r²SCAN+rVV10 predicts that Br7 In3 S1 (space group P3m1) has an electron effective mass of 0.32 m_e.

r2SCAN predicts that LiMgAlO3 (space group C2/m) has an electron effective mass of 0.46 m_e.

PBEsol gives CdZn2S2Se (space group Imm2) an electron effective mass of 0.12 m_e.

r2SCAN predicts that Al2 As2 In1 P1 (space group I-4m2) (remark: doubtful) has an electron effective mass of 0.16 m_e.

LDA predicts that Al2 As1 In1 P2 (space group I-4m2) (on the lattice of InAl2P2Sb) has an electron effective mass of 0.09 m_e.

PBE+D3 gives disodium selenide (Na2Se) (space group Fm-3m) (on the lattice of Na2S) an electron effective mass of 0.24 m_e.

LDA predicts that rhombohedral BaTiO3 (space group R3m) (-3% uniaxial strain along [0001]) (remark: doubtful: the result may have an error that comes from the set-up or the analysis) has an electron effective mass of 0.81 m_e. When unstrained BaTiO3 (phase not stated) is measured, the electron mass is 10 m_e (smallest effective mass, slightly oxygen-deficient).

PBEsol predicts that HgZn2S3 (space group P3m1) has an electron effective mass of 0.10 m_e.

non-SCC DFTB+LJ (tight binding) predicts that a sheet of 3R-MoS2 (space group R3m) (1 layer) has an electron effective mass of 0.61 m_e.

PBEsol gives magnesium carbodiimide (MgCN2) (space group R-3m) (+1.2% biaxial strain in the (0001) plane) an electron effective mass of 0.94 m_e.

r²SCAN+rVV10 predicts that aluminium monosulfide (AlS) (space group P-3m1) has an electron effective mass of 0.56 m_e.

LDA gives beryllium dichloride (BeCl2) (space group P3121) an electron effective mass of 0.39 m_e.

mBJ predicts that zinc-blende ZnSe (space group F-43m) (+0.75% biaxial strain in the (001) plane) has an electron effective mass of 0.19 m_e. As measured, unstrained ZnSe (zincblende, F-43m) has an electron mass of 0.14 m_e (300 K).

r²SCAN+rVV10 predicts that I2 Te2 Zn3 (space group P-4m2) has an electron effective mass of 0.20 m_e.

mBJ gives BN (space group F-43m) (+3% biaxial strain in the (110) plane, other dimensions held) an electron effective mass of 0.41 m_e.

WC predicts that Na2Te (space group Fm-3m) has an electron effective mass of 0.22 m_e.